DFT (PBEsol) gives trigonal SrNa2S2 (space group P-3m1, No. 164) a unit cell volume of 121.0 Å³ and a number of formula units Z of 1.
DFT (PBEsol) gives β-cobalt a unit cell volume of 41.53 Å³ and a number of atoms in the cell of 4.
r²SCAN+rVV10 gives In2Te (space group P-3m1) a unit cell volume of 90.42 Å³ and a number of formula units Z of 1.
r²SCAN+D3(BJ) gives monoclinic C4HN5 (space group P21/c, No. 14) a unit cell volume of 490.4 Å³, a number of formula units Z of 4 and a volume per atom of 12.26 Å³.